Computed values

r2SCAN run on BiSeO (I4/mmm, no. 139) finished: unit cell volume (Z = 4) = 247.9 Å³, volume per atom = 20.66 Å³
r2SCAN run on Mo2BC2 (Imm2, no. 44) finished: unit cell volume (10 atoms) = 93.06 Å³
PET-MAD-S 1.6 (machine-learned potential) run on beta-Y2Si2O7 (C2/m) finished: volume of the conventional unit cell = 286.9 Å³, number of atoms in the cell = 22, volume per atom = 13.04 Å³
r2SCAN+rVV10 run on NiP (Pbca, no. 61) finished: conventional cell volume = 198.2 Å³, number of formula units Z = 8
PBEsol run on Fe3CoPtNi (P4mm, no. 99) finished: unit cell volume = 71.11 Å³, number of atoms in the cell = 6
MACE-MPA-0 (machine-learned potential) run on HfTiNb2O8 (C222, no. 21) finished: conventional cell volume = 314.6 Å³, number of atoms in the cell = 24
MACE-MPA-0 (machine-learned potential) run on Sc3YIn2Ga3Sb9 (P31m) finished: volume of the conventional unit cell (Z = 1) = 476.7 Å³
PET-MAD-S 1.6 (machine-learned potential) run on InGaP2 (Pmc2_1, no. 26) finished: unit cell volume = 182.9 Å³, number of formula units Z = 2, volume per atom = 22.86 Å³